Computed values

Mg2NiRuAs2 (space group Ibam, orthorhombic) by r2SCAN meta-GGA -> shortest Ni–As bond length 2.45 angstrom, shortest Ru–As bond length 2.49 angstrom, shortest Mg–As bond length 2.70 angstrom
MgCdGe2O6 (space group C2/c, monoclinic) by r2SCAN meta-GGA -> shortest Ge–O bond length 1.70 angstrom, shortest Mg–O bond length 1.99 angstrom, shortest Cd–O bond length 2.24 angstrom